Simulation summary

[PBEsol+DMFT at 600 K with a fixed double counting] Fe5B6 in Cmmm: spectral weight on magnetic ions normalised to the total at the poorer edge of the DMFT energy gap, assigned 0 if there is no gap or a broad band sets it = 0.00 %, site-averaged persistent magnetic moment μ_Fe in DMFT = 0.88 μB
[r2SCAN+DMFT at 600 K with a fixed double counting] NaTi2VN4 in R-3m, double counting: fixed, bands: r2scan, kelvin: 600: spectral weight on magnetic ions normalised to the total at the poorer edge of the DMFT energy gap, assigned 0 if there is no gap or a broad band sets it = 0.00 %
[PBEsol+DMFT at 600 K with a fixed double counting] Nb3S2 in I4/mmm, No. 139: spectral weight on magnetic ions normalised to the total at the poorer edge of the DMFT energy gap, assigned 0 if there is no gap or a broad band sets it = 0.00 %
[r2SCAN+DMFT at 600 K with a fixed double counting] CrCoSi in Pnma, No. 62, double counting: fixed, bands: r2scan, kelvin: 600: spectral weight on magnetic ions normalised to the total at the poorer edge of the DMFT energy gap, assigned 0 if there is no gap or a broad band sets it = 0.00 %
[PBEsol+DMFT at 600 K with a fixed double counting] Ca2CuNiN2 in P42/mnm, No. 136, double counting: fixed, bands: pbesol, kelvin: 600: spectral weight on magnetic ions normalised to the total at the poorer edge of the DMFT energy gap, assigned 0 if there is no gap or a broad band sets it = 44 %
[r2SCAN+DMFT at 600 K with a fixed double counting] Y4RuCd in F-43m, No. 216: spectral weight on magnetic ions normalised to the total at the poorer edge of the DMFT energy gap, assigned 0 if there is no gap or a broad band sets it = 0.00 %
[PBEsol+DMFT at 600 K with a fixed double counting] LiNi2Pd9Te2 in P4/mmm, No. 123, double counting: fixed, bands: pbesol, kelvin: 600: spectral weight on magnetic ions normalised to the total at the poorer edge of the DMFT energy gap, assigned 0 if there is no gap or a broad band sets it = 0.00 %
[r2SCAN+DMFT at 600 K with a fixed double counting] orthorhombic MnCoSi in Pnma, No. 62, double counting: fixed, bands: r2scan, kelvin: 600: spectral weight on magnetic ions normalised to the total at the poorer edge of the DMFT energy gap, assigned 0 if there is no gap or a broad band sets it = 0.00 %
[PBEsol+DMFT at 300 K with a fixed double counting] Nb4VN6 in P-6c2, No. 188, double counting: fixed, bands: pbesol, kelvin: 300: spectral weight on magnetic ions normalised to the total at the poorer edge of the DMFT energy gap, assigned 0 if there is no gap or a broad band sets it = 0.00 %
[PBEsol+DMFT at 600 K with a fixed double counting] MnFe2Co3 in P4/mmm: spectral weight on magnetic ions normalised to the total at the poorer edge of the DMFT energy gap, assigned 0 if there is no gap or a broad band sets it = 0.00 %, site-averaged persistent magnetic moment μ_Mn in DMFT = 3.38 μB
[r2SCAN+DMFT at 600 K with a fixed double counting] Fe5AlGeSi3 in R3m, No. 160, double counting: fixed, bands: r2scan, kelvin: 600: spectral weight on magnetic ions normalised to the total at the poorer edge of the DMFT energy gap, assigned 0 if there is no gap or a broad band sets it = 0.00 %
[r2SCAN+DMFT at 600 K with a fixed double counting] NiPd2Cu in I4/mmm, No. 139, double counting: fixed, bands: r2scan, kelvin: 600: spectral weight on magnetic ions normalised to the total at the poorer edge of the DMFT energy gap, assigned 0 if there is no gap or a broad band sets it = 0.00 %
[PBEsol+DMFT at 600 K] CoTi2O5 in Cmcm: spectral weight on magnetic ions normalised to the total at the poorer edge of the DMFT energy gap, assigned 0 if there is no gap or a broad band sets it = 2 %
[PBEsol+DMFT at 600 K with a fixed double counting] AgVF5 in C2/c, No. 15, double counting: fixed, bands: pbesol, kelvin: 600: spectral weight on magnetic ions normalised to the total at the poorer edge of the DMFT energy gap, assigned 0 if there is no gap or a broad band sets it = 0.00 %
[r2SCAN+DMFT at 600 K with a fixed double counting] Co3Rh4Pt in P-6m2, double counting: fixed, bands: r2scan, kelvin: 600: spectral weight on magnetic ions normalised to the total at the poorer edge of the DMFT energy gap, assigned 0 if there is no gap or a broad band sets it = 0.00 %
[PBEsol+DMFT at 600 K with a fixed double counting] NiPd2 in Immm, No. 71, double counting: fixed, bands: pbesol, kelvin: 600: spectral weight on magnetic ions normalised to the total at the poorer edge of the DMFT energy gap, assigned 0 if there is no gap or a broad band sets it = 0.00 %
[PBEsol+DMFT at 600 K with a fixed double counting] ScMnC2 in P63/mmc, No. 194, double counting: fixed, bands: pbesol, kelvin: 600: spectral weight on magnetic ions normalised to the total at the poorer edge of the DMFT energy gap, assigned 0 if there is no gap or a broad band sets it = 0.00 %
[PBEsol+DMFT at 600 K with a fixed double counting] WMoFe2 in R3m, double counting: fixed, bands: pbesol, kelvin: 600: spectral weight on magnetic ions normalised to the total at the poorer edge of the DMFT energy gap, assigned 0 if there is no gap or a broad band sets it = 0.00 %
[PBEsol+DMFT at 600 K with a fixed double counting] Fe7Ga4Al4 in P-43m, No. 215, double counting: fixed, bands: pbesol, kelvin: 600: spectral weight on magnetic ions normalised to the total at the poorer edge of the DMFT energy gap, assigned 0 if there is no gap or a broad band sets it = 0.00 %
[r2SCAN+DMFT at 600 K with a fixed double counting] La3Rh4Zn4 in Immm, No. 71: spectral weight on magnetic ions normalised to the total at the poorer edge of the DMFT energy gap, assigned 0 if there is no gap or a broad band sets it = 0.00 %
[PBEsol+DMFT at 600 K with a fixed double counting] Nb4SiC3 MAX phase: spectral weight on magnetic ions normalised to the total at the poorer edge of the DMFT energy gap, assigned 0 if there is no gap or a broad band sets it = 0.00 %
[r2SCAN+DMFT at 600 K with a fixed double counting] FeAlB in Cmcm, No. 63, double counting: fixed, bands: r2scan, kelvin: 600: spectral weight on magnetic ions normalised to the total at the poorer edge of the DMFT energy gap, assigned 0 if there is no gap or a broad band sets it = 0.00 %
[r2SCAN+DMFT at 600 K] Nb4VO12 in P1: spectral weight on magnetic ions normalised to the total at the poorer edge of the DMFT energy gap, assigned 0 if there is no gap or a broad band sets it = 72 %